a-Si₂₁.₄Mg₁₂.₂Al₄.₆O₆₁.₈
functional: r²SCAN+rVV10
remark: a learned potential made the glass
harmonic specific heat at 500 K: 1.01 J/(g K)
harmonic specific heat at 600 K: 1.07 J/(g K)